Calculations on Ti3B4 (Immm) with DFT-r2SCAN yield a depth of absorption at 30.4 nm by TDDFT of 11.3 nm, a depth of absorption at 58.4 nm by TDDFT of 9.3 nm, a reflectance at 30.4 nm by TDDFT of 1.15 % and a reflectance at 58.4 nm by TDDFT of 30.8 %. Calculations on Zr2Rh3Sn2 (R3m) with DFT-r2SCAN yield a volume of 19 Å³ per atom. Calculations on NaSrNpBr6 (P-31c) with DFT-HSE06 yield a calculated band gap of 3.8 eV. With OFR2, we obtain for C2H8ClN5O (P-1) (at p = 6 GPa) a calculated smallest direct gap of 4.295 eV. Calculations on Ba3PtGe3 (C2/m) with DFT-r2SCAN yield a states at Fermi level with spin-orbit coupling of 0.35 per eV per atom. Calculations on C15H12N4O2 (P-1) with r²SCAN+rVV10 shifted to the HSE06 gap yield a refractive index at long wavelengths of 1.98, an electronic permittivity of 3.93, a refractive index at 589 nm of 2.17, a birefringence at long wavelengths of 0.827, a birefringence at 589 nm of 1.181 and an onset of direct absorption at 1 per μm of 2.86 eV. With r²SCAN+rVV10, we obtain for K6Br5F (C2/m) a hole mass (along a) of 3.0 m_e, a hole mass (along b) of 3.4 m_e and a hole mass (normal to the ab plane) of 6.9 m_e. Calculations on Zr3Fe2In3 (P-62m) with DFT-r2SCAN yield a volume of 20 Å³ per atom. Calculations on NaTl2InI4 (P2/m) with r²SCAN+rVV10 yield an energy of formation of -0.8 eV per atom. Calculations on Mg2Ti2Pd (I4/mmm) with HISS yield a volume of 18 Å³ per atom. With DFT-r2SCAN, we obtain for Cu2GaAlO4 (P-3m1) (for T = 600 K) a median free path (heat carriers) of 41 nm, a median speed (heat carriers) of 4.0 km/s and a median lifetime (heat carriers) of 10 ps. With DFT-r2SCAN, we obtain for MgRhPdGe (F-43m) a mean Bader charge (Mg) of 1.62 e, a mean Bader charge (Rh) of -0.95 e, a mean Bader charge (Pd) of -0.78 e and a mean Bader charge (Ge) of 0.11 e.